compound  space group  method  volume of the unit cell [Å³]  number of formula units Z  volume per atom [Å³]
L12 La3In  Pm-3m  r2SCAN  131.2  1  32.80